| Crystal | Space group | Case | expt. | Functional | Remark | Result |
|---|---|---|---|---|---|---|
| CrThB<sub>4</sub> | Pbam | - | - | r²SCAN | - | solar absorptivity of a planar surface 53 %; localized surface plasmon resonance quality factor −ε<sub>1</sub>/ε<sub>2</sub> at 633 nm 0.00; reflectance R at λ = 633 nm 44 %; reflectivity difference ΔR between polarisations at λ = 633 nm 4 points; ratio of the second-largest to the largest principal plasma energy 0.75 |
| NaBaCoH6 | P63mc | - | - | r²SCAN | - | formation enthalpy -0.43 eV/atom |
| Na<sub>2</sub>O | Fm-3m | under uniaxial strain of -3% in the [001] direction, other dimensions fixed | - | PBEsol | doubtful | harmonic mean of the directional hole effective masses 1.306 m₀ |
| Sr2CdZnO4 | P21/m | - | - | a calculation of effective masses (r²SCAN on HSE06's structure, without spin-orbit coupling) | - | lowest hole effective mass in any crystal direction 0.82 m₀; m<sub>h</sub>* along the heaviest direction 16.49 m₀; energy separation between the highest and second-highest valence bands at the VBM k-point 0.13 eV; minimum CB to CB+1 separation ΔE<sub>min</sub> around the CBM 1.40 eV; minimum splitting between the top two valence bands near the VBM 0.00 eV |
| VUO<sub>5</sub> | Pbcm | - | density = 6.71 g/cm³ (single crystal, X-ray diffraction) | r²SCAN+rVV10 | - | D<sub>calc</sub> 6.72 g/cm^3; E<sub>coh</sub> per atom 6.63 eV/atom; total density of states (TDOS) at E<sub>F</sub> 0.29 per eV per atom |
| PtCs<sub>2</sub>Po<sub>2</sub> | Cmc2<sub>1</sub> | - | - | r²SCAN+rVV10 | - | volume per atom 40.6 Å³ per atom |
| SnCuHoCl<sub>6</sub> | R-3 | - | - | HSE06 | 4f levels left out | computed band gap 4.30 eV |
| NiTiNa<sub>2</sub>H<sub>6</sub> | P4/mmm | - | - | r²SCAN+rVV10 | - | solar absorptivity of a planar surface 53 %; localized surface plasmon resonance quality factor −ε<sub>1</sub>/ε<sub>2</sub> at 1064 nm 0.86; reflectance R at λ = 1064 nm 69 %; visible light transmission (VLT) at 10 nm film thickness 65 %; reflectivity difference ΔR between polarisations at λ = 1064 nm 46 points |
| BiTlSe<sub>2</sub> | R-3m | gap: HSE06, wavelength: 589, thickness: 500 | - | an independent-particle absorption spectrum (r²SCAN+rVV10, shifted to HSE06's gap) | - | computed absorption onset offset E<sub>onset</sub> − E<sub>g</sub> 0.49 eV; spread in the absorption edge across light polarizations 0.09 eV; absorption coefficient at 589 nm 22.06 per μm; photovoltaic efficiency limit for an absorber thickness of 500 nm 11.4 %; refractive index at 589 nm 5.29; refractive-index anisotropy at 589 nm 0.291 |
| TaAu<sub>3</sub>Te<sub>4</sub> | P-43m | - | - | r²SCAN+rVV10 | - | total (electronic + ionic) dielectric constant 10.6 |
| tetragonal HfO<sub>2</sub> | - | - | HfO2 (monoclinic, P21/c): band gap = 6.0 eV (approximate) | HSE03 | - | computed maximum gap around the Fermi energy 6.042 eV; computed highest occupied to lowest unoccupied eigenvalue gap 6.042 eV |
| Cs2Ni3S4 | P63/mmc | - | - | r²SCAN+rVV10 | - | net spin moment 0.00 Bohr magnetons per atom |